Calculated properties

In experiments on NiSbS (ullmannite, P213), the density is 6.65 g/cm³ (specific gravity of mineral). With r²SCAN, we obtain for NiSbS in Pmn2_1 a modulus of rigidity of 46.6 GPa, a Young's modulus (Y) of 120 GPa, a transverse contraction ratio of 0.29, a density ρ of 6.50 g/cm^3, a hydrostatic bulk modulus of 93.8 GPa and a universal anisotropy factor AU of 0.09.